First-principles data

When melilite-type Ho2Be2SiO7 is calculated with r²SCAN, the formation energy from the elements is -3.48 eV atom⁻¹.